Computed values

[DFT-HSE06] wolframite-type gallium tantalate: net moment = 0.00 μB/formula unit
[r²SCAN+rVV10] YHSe (P-6m2): net moment = 0.00 μB/formula unit
[PBEsol+SOC] intermetallic Mn2Rh3Bi (P-3m1): net moment = 9.24 μB/formula unit
[DFT-HSE06] CoPtCu2Al4 (P4mm) (remark: another spin order may be lower): net moment = 1.19 μB/formula unit
[DFT (LDA)] rutile iron(II) fluoride (P4_2/mnm) (remark: in its own antiferromagnetic order): net moment = 0.00 μB/formula unit
[DFT-HSE06] lanthanum titanium vanadium oxide La2TiVO6 (C2/m): net moment = 0.00 μB/formula unit
[r²SCAN+rVV10] cesium silver copper iodide Cs2AgCuI4 (P-4m2): net moment = 0.00 μB/formula unit
[DFT (LDA)] BaMnPd2 (P4/mmm) (remark: another spin order may be lower): net moment = 4.42 μB/formula unit
[r²SCAN+U+rVV10] CsFe12Si16O48 (P2): net moment = 1.00 μB/formula unit
[DFT-r2SCAN] intermetallic FeRh5Al6 (Immm): net moment = 0.00 μB/formula unit
[DFT-r2SCAN] La5MgCo2 (Immm): net moment = 0.00 μB/formula unit
[DFT-r2SCAN] barium molybdenum oxide BaMo2O6 (Cmcm): net moment = 0.00 μB/formula unit